DFT results

Task: estimate the DFT (PBEsol) result for TiCoNi2Al4 (P4/mmm, tetragonal).
Answer: cell volume V (8 atoms) 101.2 Å³